We ran r²SCAN+U on the (01-12) facet of rhombohedral Fe2(SO4)3 (remark: may be polar) and found that its surface energy is 0.9 J/m².